Simulation summary

crystal, symmetry, system, theory, thermoelectric power (TEP) at 600 K with doping of 1e+18 per cubic centimetre [uV/K], thermoelectric power (TEP) at 600 K with doping of 1e+19 per cubic centimetre [uV/K], thermoelectric power (TEP) at 600 K with doping of 1e+20 per cubic centimetre [uV/K]
hexagonal Ba3N2Sb2Sr3, "P63/mmc, hexagonal", positive charge carriers (holes), HSE06+SOC, 474, 284, 133